C₃₀H₂₆F₈N₄O₂ (P1̄, no. 2) | r2SCAN+rVV10 | minimum H–O interatomic distance: 1.00 Å | minimum H–N interatomic distance: 1.04 Å | minimum C–H interatomic distance: 1.08 Å | minimum C–N interatomic distance: 1.33 Å | minimum C–F interatomic distance: 1.34 Å | C–C nearest-neighbor distance: 1.38 Å
C₁₀H₂₀N₂O₈ (Pc, no. 7) | r2SCAN+rVV10 | minimum H–O interatomic distance: 0.97 Å | minimum H–N interatomic distance: 1.04 Å | minimum C–H interatomic distance: 1.09 Å | minimum C–O interatomic distance: 1.22 Å
Ba₃Pd₄Al₄ (Immm, no. 71) | r2SCAN | minimum Pd–Al interatomic distance: 2.70 Å | minimum Ba–Pd interatomic distance: 3.02 Å
SrIrZnSn₂ (P4/nmm, no. 129) | r2SCAN | minimum Ir–Sn interatomic distance: 2.61 Å | minimum Zn–Sn interatomic distance: 2.78 Å | minimum Sr–Sn interatomic distance: 3.47 Å
Nd2Cu2Cd (P4/mbm) | r2SCAN | Cu–Cu nearest-neighbor distance: 2.56 Å | minimum Nd–Cu interatomic distance: 2.96 Å | minimum Cu–Cd interatomic distance: 3.09 Å
BaGa₂Ge₂O₈ (C2/c, no. 15) | r2SCAN | minimum Ge–O interatomic distance: 1.73 Å | minimum Ga–O interatomic distance: 1.81 Å | minimum Ba–O interatomic distance: 2.62 Å
Zr₁₁Co₄Cu₉ (Cmmm, no. 65) | r2SCAN | minimum Zr–Co interatomic distance: 2.53 Å | minimum Co–Cu interatomic distance: 2.65 Å | minimum Zr–Cu interatomic distance: 2.76 Å
Zr₄InN (P2/m, no. 10) | r2SCAN | minimum Zr–N interatomic distance: 2.20 Å | minimum Zr–In interatomic distance: 3.05 Å